Calculated properties

formula  symmetry  measured  method  result
CsBaNbS4 (cesium barium niobium sulfide)  P21/m, no. 11  -  r²SCAN+rVV10  shear modulus 5.3 GPa; Young's modulus 13.9 GPa; Poisson ratio 0.30; density 3.63 g/cm³; hydrostatic bulk modulus 5.5 GPa; universal anisotropy index 17
La6Ga2Sn  Immm  -  r2SCAN  shear modulus 14.1 GPa; Young's modulus 37.5 GPa; Poisson ratio 0.33; density 6.18 g/cm³; hydrostatic bulk modulus 36.4 GPa
CdZr3Se3S4  R-3  -  r²SCAN+rVV10  shear modulus 16 GPa; Young's modulus 43 GPa
WMoCr intermetallic  P3m1, no. 156  -  r2SCAN  shear modulus 133 GPa; Young's modulus 342 GPa; Poisson ratio 0.29; density 12.8 g/cm³; hydrostatic bulk modulus 267 GPa; universal anisotropy index 0.20
Ba3SrRu2O9 (barium strontium ruthenium oxide)  C2/c, no. 15  -  r2SCAN  shear modulus 31.8 GPa; Young's modulus 85.9 GPa; Poisson ratio 0.35; density 6.02 g/cm³; hydrostatic bulk modulus 95.0 GPa; universal anisotropy index 0.89
RaMn2O(PO4)2  C2, no. 5  -  r²SCAN+U  shear modulus 31 GPa; Young's modulus 81 GPa
ZrBe5 intermetallic  P6/mmm, no. 191  density 3.598 g/cm³ (X-ray density)  r2SCAN  shear modulus 113 GPa; Young's modulus 263 GPa; Poisson ratio 0.16; density 3.63 g/cm³; hydrostatic bulk modulus 129 GPa; universal anisotropy index 0.68
Sr5Al6 intermetallic  P-6m2, no. 187  -  r2SCAN  shear modulus 22.1 GPa; Young's modulus 55.1 GPa; Poisson ratio 0.25; density 3.13 g/cm³; hydrostatic bulk modulus 36.5 GPa; universal anisotropy index 0.18
Ti3V2Mn3 intermetallic  Immm, no. 71  -  r2SCAN  shear modulus 71.0 GPa; Young's modulus 173 GPa; Poisson ratio 0.22; density 6.25 g/cm³; hydrostatic bulk modulus 101 GPa; universal anisotropy index 0.36
LaFe5P3 (lanthanum iron phosphide)  Pnma, no. 62  -  r2SCAN  shear modulus 68 GPa; Young's modulus 170 GPa
Co2ZnSi  P4/mmm  -  PBEsol  shear modulus 95 GPa; Young's modulus 247 GPa
TiMoGaC (titanium molybdenum gallium carbide)  P-3m1, no. 164  -  r2SCAN  shear modulus 121 GPa; Young's modulus 297 GPa; Poisson ratio 0.22; density 7.00 g/cm³; hydrostatic bulk modulus 178 GPa; universal anisotropy index 0.12
γ-LiFeO2  I41/amd  -  r²SCAN+U  shear modulus 90 GPa; Young's modulus 223 GPa
BaCa3Se4 (barium calcium selenide)  P4/mmm, no. 123  -  r²SCAN+rVV10  shear modulus 30.9 GPa; Young's modulus 76.4 GPa; Poisson ratio 0.24; density 4.13 g/cm³; hydrostatic bulk modulus 48.5 GPa; universal anisotropy index 0.64
TiV3O9 (titanium vanadium oxide)  Cc, no. 9  -  r²SCAN+U  shear modulus 29 GPa; Young's modulus 71 GPa
C12H8O14Sr2  P-1  -  r²SCAN+rVV10  shear modulus 18.8 GPa; Young's modulus 47.7 GPa; Poisson ratio 0.27; density 2.37 g/cm³; hydrostatic bulk modulus 28.1 GPa; universal anisotropy index 6.4
Ba5SiO4Cl6  C2/c, no. 15  -  r2SCAN  shear modulus 17.8 GPa; Young's modulus 45.9 GPa; Poisson ratio 0.29; density 4.12 g/cm³; hydrostatic bulk modulus 35.5 GPa; universal anisotropy index 0.38
CoNi3Si4 (cobalt nickel silicide)  P21/m, no. 11  -  r2SCAN  shear modulus 90.2 GPa; Young's modulus 234 GPa; Poisson ratio 0.29; density 6.11 g/cm³; hydrostatic bulk modulus 189 GPa; universal anisotropy index 3.0
LaY2Al3 intermetallic  P4/mmm, no. 123  -  r2SCAN  shear modulus 35.6 GPa; Young's modulus 89.2 GPa; Poisson ratio 0.25; density 4.44 g/cm³; hydrostatic bulk modulus 59.9 GPa; universal anisotropy index 2.9
TiVO4(OH)  P21/c  -  r²SCAN+U+rVV10  shear modulus 43 GPa; Young's modulus 106 GPa
PuIr3B2 (plutonium iridium boride)  P6/mmm, no. 191  -  r2SCAN  shear modulus 145 GPa; Young's modulus 368 GPa; Poisson ratio 0.27; density 17.3 g/cm³; hydrostatic bulk modulus 261 GPa; universal anisotropy index 0.02
CaPd2Sb2  P4/nmm  -  r2SCAN  shear modulus 12.5 GPa; Young's modulus 35.8 GPa; Poisson ratio 0.43; density 7.29 g/cm³; hydrostatic bulk modulus 84.9 GPa; universal anisotropy index 0.71
YFe2Al2B (yttrium iron aluminum boride)  P4/mmm, no. 123  -  r2SCAN  shear modulus 87.8 GPa; Young's modulus 207 GPa; Poisson ratio 0.18; density 5.01 g/cm³; hydrostatic bulk modulus 108 GPa; universal anisotropy index 0.16
Sc2Fe3Si5  P4/mnc  density 4.82 g/cm³  r2SCAN  shear modulus 113 GPa; Young's modulus 275 GPa; Poisson ratio 0.21; density 4.95 g/cm³; hydrostatic bulk modulus 157 GPa; universal anisotropy index 0.07